DFT results

r²SCAN gives Au2Mg3Sc [Pmc21] a shear modulus of 20 GPa and a Young's modulus of 55 GPa.
r²SCAN gives Ag6BaP2 [P4/mmm] a shear modulus of 22.5 GPa, a Young's modulus of 60.1 GPa, a Poisson's ratio of 0.33, a crystallographic density D_x of 7.72 g/cm³, a bulk modulus of 59.5 GPa and a universal elastic anisotropy (A_U) of 1.4.
r²SCAN+rVV10 gives Ta2Cu3K3S8 [C2/c] a shear modulus of 11.1 GPa, a Young's modulus of 28.3 GPa, a Poisson's ratio of 0.28, a crystallographic density D_x of 3.93 g/cm³, a bulk modulus of 17.4 GPa and a universal elastic anisotropy (A_U) of 3.0.
r²SCAN predicts that CoFeB [Fmmm] has a shear modulus of 148 GPa, a Young's modulus of 374 GPa, a Poisson's ratio of 0.26, a crystallographic density D_x of 7.87 g/cm³, a bulk modulus of 263 GPa and a universal elastic anisotropy (A_U) of 0.06.
r²SCAN gives Pt4Pd3V2 [C2/m] a shear modulus of 96.0 GPa, a Young's modulus of 251 GPa, a Poisson's ratio of 0.31, a crystallographic density D_x of 15.1 g/cm³, a bulk modulus of 219 GPa and a universal elastic anisotropy (A_U) of 0.74.
r²SCAN gives InPdCoZr [F-43m] a shear modulus of 61.9 GPa, a Young's modulus of 162 GPa, a Poisson's ratio of 0.31, a crystallographic density D_x of 9.10 g/cm³, a bulk modulus of 144 GPa and a universal elastic anisotropy (A_U) of 1.0.
r²SCAN predicts that beta-FeTiH [Pmma] has a shear modulus of 88.6 GPa, a Young's modulus of 218 GPa, a Poisson's ratio of 0.23, a crystallographic density D_x of 5.94 g/cm³, a bulk modulus of 134 GPa and a universal elastic anisotropy (A_U) of 0.13.
r²SCAN gives CsCl-type NiMn a shear modulus of 70 GPa and a Young's modulus of 181 GPa.
r²SCAN gives Rh2BaGeP [I4mm] a shear modulus of 47.0 GPa, a Young's modulus of 119 GPa, a Poisson's ratio of 0.27, a crystallographic density D_x of 7.12 g/cm³, a bulk modulus of 80.8 GPa and a universal elastic anisotropy (A_U) of 0.84.
r²SCAN gives Bi2Ge2Te5 [P-3m1] a shear modulus of 13 GPa and a Young's modulus of 32 GPa.
r²SCAN+rVV10 gives LiHSO4 [P21/c] a shear modulus of 12.2 GPa, a Young's modulus of 31.4 GPa, a Poisson's ratio of 0.29, a crystallographic density D_x of 2.28 g/cm³, a bulk modulus of 21.5 GPa and a universal elastic anisotropy (A_U) of 4.4. Experimentally, it has a density of 2.123 g/cm³ (286 K).
r²SCAN predicts that Sc2Ca2Sb2O [I4/mmm] has a shear modulus of 36.9 GPa, a Young's modulus of 93.6 GPa, a Poisson's ratio of 0.27, a crystallographic density D_x of 4.48 g/cm³, a bulk modulus of 66.0 GPa and a universal elastic anisotropy (A_U) of 0.12.
r²SCAN predicts that MoSi2-type ZnTi2 [I4/mmm] has a shear modulus of 59.8 GPa, a Young's modulus of 154 GPa, a Poisson's ratio of 0.29, a crystallographic density D_x of 5.55 g/cm³, a bulk modulus of 122 GPa and a universal elastic anisotropy (A_U) of 3.7.
r²SCAN predicts that IrScBa2O3 [Cmcm] has a shear modulus of 45 GPa and a Young's modulus of 114 GPa.
r²SCAN+rVV10 predicts that Cr4GaTe8 [F-43m] has a shear modulus of 16.0 GPa, a Young's modulus of 42.6 GPa, a Poisson's ratio of 0.33, a crystallographic density D_x of 6.11 g/cm³, a bulk modulus of 42.8 GPa and a universal elastic anisotropy (A_U) of 0.01.
r²SCAN gives AlAg2MgSr [I-4m2] a shear modulus of 14.7 GPa, a Young's modulus of 40.3 GPa, a Poisson's ratio of 0.37, a crystallographic density D_x of 5.04 g/cm³, a bulk modulus of 52.5 GPa and a universal elastic anisotropy (A_U) of 1.3.